CdS(10-10)/TaNi2Ga interface by r²SCAN => energy per unit interface area 1.02 J/m^2
Ga2AsP(001)/WB interface by r²SCAN => energy per unit interface area 1.89 J/m^2
AlGaAs2(110)/Tb interface by r²SCAN => energy per unit interface area -3.03 J/m^2
Ag3In on ZnS(001) by r²SCAN => energy per unit interface area 0.71 J/m^2